* Ag8SbP2 in C2/m: HSEsol+SOC computed bandgap 0.00 eV
* rhombohedral barium calcium ruthenium oxide (Ba3CaRuO6) in #167: HSE06 hybrid DFT computed bandgap 1.83 eV
* rhombohedral GaTlSSe in #160: HISS computed bandgap 1.09 eV
* tetragonal Ir2SrGeAs in #107: r2SCAN meta-GGA computed bandgap 0.00 eV